formula & symmetry & theory & remark & result & observed \\
\hline
orthorhombic CeEuB$_{8}$ (cerium europium boride) & Cmmm, orthorhombic & r2SCAN meta-GGA & - & energy above hull 0.0 meV/atom; cohesive energy 6.17 eV/atom; states at Fermi level 0.31 per eV per atom; unenhanced Sommerfeld coefficient 7.2 mJ/(mol K²); density 5.95 g/cm³ & - \\
CaAg11Al & C2/m & r2SCAN meta-GGA & - & energy above hull 15 meV/atom; cohesive energy 2.95 eV/atom; states at Fermi level 0.29 per eV per atom; unenhanced Sommerfeld coefficient 9.0 mJ/(mol K²); density 8.58 g/cm³ & - \\
tetragonal intermetallic InGa$_{2}$Sn$_{2}$ & P4/mbm, tetragonal & r2SCAN meta-GGA & - & energy above hull 172 meV/atom; cohesive energy 2.75 eV/atom; states at Fermi level 0.51 per eV per atom; unenhanced Sommerfeld coefficient 6.05 mJ/(mol K²); density 6.85 g/cm³; formation energy with spin-orbit coupling 0.175 eV/atom & - \\
glassy Zn$_{0.53}$Sn$_{0.34}$W$_{0.13}$O$_{x}$ & - & r²SCAN+rVV10 & a learned potential made the glass & vibrational entropy at 300 K 2.61 k_B per atom; zero-point energy 65.2 meV/atom & - \\
VRh3 & Pm-3m & PBEsol+DMFT & - & electronic heat capacity coefficient γ 6.376 mJ/(mol K²) & - \\
tetragonal intermetallic Ti$_{3}$Tl & I4/mmm, tetragonal & PBEsol+DMFT at 600 K with a fixed double counting & - & magnetic ions' share of the states at the poorer edge of the gap by DMFT, taken as 0 if there is no gap or a wide band sets it 0.00 %; electronic heat capacity coefficient by DMFT 9.32 mJ/(mol K²) & - \\
cubic intermetallic Au$_{2}$CoSn & Fm$\bar{3}$m, cubic & PBEsol+DMFT & not the ground state & electronic heat capacity coefficient γ 190.00 mJ/(mol K²) & - \\
YScMg2 & P4/mmm & r2SCAN meta-GGA & - & energy above hull 12 meV/atom; cohesive energy 2.96 eV/atom; states at Fermi level 0.99 per eV per atom; unenhanced Sommerfeld coefficient 9.32 mJ/(mol K²); density 2.97 g/cm³ & - \\
MgHf5Co6 & Immm & r2SCAN meta-GGA & - & energy above hull 3 meV/atom; cohesive energy 5.50 eV/atom; states at Fermi level 0.32 per eV per atom; unenhanced Sommerfeld coefficient 9.0 mJ/(mol K²); density 11.35 g/cm³; formation energy with spin-orbit coupling -0.355 eV/atom & - \\
CoAsTe & Pmn21 & r2SCAN meta-GGA & - & energy above hull 15 meV/atom; cohesive energy 3.50 eV/atom; states at Fermi level 0.16 per eV per atom; unenhanced Sommerfeld coefficient 1.11 mJ/(mol K²); density 7.85 g/cm³; formation energy with spin-orbit coupling -0.203 eV/atom & - \\
MnP-type NiSi & Pnma & r²SCAN, harmonic, at constant volume & - & harmonic heat capacity at 298 K by r2SCAN 43.2 J/(mol K) & heat capacity = 45.63 J/(mol K) (293 K) \\
orthorhombic Al$_{5}$As$_{3}$Se$_{3}$ & Pmm2, orthorhombic & r2SCAN meta-GGA & - & vibrational entropy (50 K) 35 J/(mol K); vibrational entropy (100 K) 104 J/(mol K); vibrational entropy (200 K) 227 J/(mol K); vibrational entropy (298 K) 319 J/(mol K); vibrational entropy (600 K) 498 J/(mol K); vibrational entropy (1000 K) 636 J/(mol K) & - \\